1. Sn3Ge3N8 (R3, #146): PBE conventional cell volume (hexagonal axes, 42 atoms) 567.4 Å³
2. magnesium vanadium oxide Mg2VO3 (Immm, #71): r2SCAN unit cell volume (Z = 2) 114.0 Å³, volume per atom 9.499 Å³
3. Y3AuZn2 (P4/mmm): OFR2 cell volume 132.8 Å³, number of atoms in the cell 6, volume per atom 22.13 Å³
4. gallium aluminum arsenide Ga2AlAs3 (P3m1, #156): PBE+D3(BJ) cell volume V 138.3 Å³, number of formula units Z 1, volume per atom 23.05 Å³
5. Co-Ni-Zn compound CoNiZn2 (P4/mmm, #123): HSE03 volume of the conventional unit cell 46.69 Å³, number of atoms in the cell 4
6. K4PbO4 (P-1): PBE conventional cell volume 401.0 Å³, number of atoms in the cell 18
7. Hf2Re (I4/mmm): PBEsol unit cell volume 111.7 Å³, number of atoms in the cell 6, volume per atom 18.62 Å³
8. cesium thallium titanium fluoride CsTlTiF6 (P3m1, #156): LDA volume of the unit cell (9 atoms) 142.6 Å³
9. hafnium zirconium nitride Hf5ZrN6 (P-62m, #189): PET-MAD-S 1.6 (machine-learned potential) unit-cell volume 139.2 Å³, number of formula units Z 1
10. In2C3N6 (P6_3/mcm, #193): r²SCAN+rVV10 unit cell volume (22 atoms) 299.2 Å³, volume per atom 13.60 Å³
11. calcium copper vanadium oxide Ca2Cu2VO5 (Cmmm, #65): PBE+U cell volume (20 atoms) 254.4 Å³
12. Li3GeSb3Te7 (R3, #146): r²SCAN+rVV10 unit-cell volume (hexagonal axes) 1184 Å³, number of formula units Z 3